compound & symmetry & method & real part of the dielectric function at 633 nm & ε″(633 nm) \\
\hline
AuRhV$_{2}$ & P4/mmm, #123 & r2SCAN & 6.4 & 28 \\
SrMgGa2Al & I-4m2 & r2SCAN & 1.4 & 27 \\
Hf$_{7}$Sb$_{2}$As$_{2}$ & Imm2, #44 & r2SCAN & 3.3 & 20 \\
SnIrNiSc & F$\bar{4}$3m, #216 & r2SCAN & 4.7 & 14 \\